DFT results

Within DFT (r2SCAN), RuCoTe4 in #14 is found to have an elastic tensor component C46 of -4.9 GPa.

Within DFT (r2SCAN), Al2Cs2As2O7 in #44 (remark: signs depend on the cell's orientation) is found to have a NLO coefficient d31 of 1.32 pm/V, a NLO coefficient d32 of -1.10 pm/V and a NLO coefficient d33 of 0.47 pm/V.

Within DFT (r2SCAN), NiHfSb in #216 is found to have an imaginary part of the dielectric constant due to interband transitions at 0.5 eV of 10, an imaginary part of the dielectric constant due to interband transitions at 0.75 eV of 5.6, an imaginary part of the dielectric constant due to interband transitions at 1 eV of 5.9, an imaginary part of the dielectric constant due to interband transitions at 1.25 eV of 6.4, an imaginary part of the dielectric constant due to interband transitions at 1.5 eV of 6.0 and an imaginary part of the dielectric constant due to interband transitions at 2 eV of 6.2.

Within DFT (r2SCAN), Bi2AlTi8 in #12 is found to have an ωp of 1.23 eV, a root mean square (RMS) electron velocity on the Fermi surface of 1.47 ×10⁵ m/s, an electrical resistivity times electron MFP of 52.1 ×10⁻¹⁶ Ω m², a minimum plasma energy ħω_p of 1.12 eV, a maximum plasma frequency of 1.33 eV and a resistivity–mean free path product along the best axis of 45.9 ×10⁻¹⁶ Ω m².

Within SevenNet-l3i5 (machine-learned potential), ordered CdSiSb0.5As1.5 in #5 is found to have a G_VRH of 17.41 GPa, a modulus of elasticity (Hill average) of 46.92 GPa, a highest Γ-point phonon frequency of the simulation cell of 322.4 cm^-1, a formation energy referenced to the I-42d phases of CdSiAs2 and CdSiSb2 of 16.77 meV per atom, a νH of 0.347 and an aggregate compressional wave velocity VP of 3.879 km/s.

Within r2SCAN with spin–orbit coupling, La2N2S in #15 (remark: The undoped crystal's own electrons and holes change the coefficient by 10 μV/K or more up to 10¹⁹ per cm³ at 900 K, and the second set's often at heavier doping and lower temperature too. Those values hang on the gap, and on giving electrons and holes the same relaxation time. r2SCAN usually makes a gap too narrow. HSE06 gives these bands a gap of 1.26 eV) is found to have an intrinsic carrier concentration at 600 K of 6.4e+16 cm^-3 and an intrinsic carrier concentration at 900 K of 2.2e+18 cm^-3.

OsFr2O3 in #194 was studied in r2SCAN+rVV10, where its energy above the convex hull equals 50 meV per atom, its crystallographic density Dx equals 6.64 g/cm3 and its heat of formation with spin-orbit effects included equals -1.383 eV/atom.

tetragonal zircon BiVO4 in I41/amd was studied in PBE0, where its computed smallest direct gap equals 4.58 eV.

Within DFT (PBEsol), ZnNiBaAs2 in #119 is found to have a lowest optical-branch frequency at the BZ center (negative for an imaginary mode) of 38.94 cm^-1, a ρph(300 K) in the ab plane of 47.92 uOhm cm, a phonon-limited resistivity along the c axis at 300 K of 99.88 uOhm cm, a λe-ph of 0.844 and an electron mean free path at 300 K of 2.804 nm.

NaSO2 in P2/c was studied in DFT (r2SCAN), where its Fröhlich coupling constant α for electrons equals 7.47, its Fröhlich coupling constant α for holes equals 7.09 and its mean LO phonon frequency ωLO equals 36 meV.

Within rVV10, P2Te3 in #12 is found to have a mean atomic volume of 27.3 Å³/atom.

Within DFT (r2SCAN), Pd3V in #221 is found to have a magnetization of 0.00 T, a spin polarization ratio at the Fermi energy (absolute value) of 0.00 % and a FM stabilisation energy against the most favourable competing order of -22 meV per magnetic atom.

Within WC, ordered ZnS0.6Se0.4 in #119 is found to have a computed bandgap energy of 1.53 eV.

double perovskite La2MgGeO6 (at 15 GPa) was studied in WC, where its computed bandgap energy equals 4.33 eV.

Within DFT (r2SCAN), LaSn3Si3 in R-3 is found to have a crystallographic density Dx of 5.62 g/cm3, a signed distance to the hull of all other phases (positive above) of 68 meV per atom, an E_coh per atom of 4.21 eV/atom and a density of states at the Fermi level of 0.40 per eV per atom.

Re6Se7I4 in #161 was studied in r2SCAN+rVV10, where its formation enthalpy equals -0.43 eV/atom.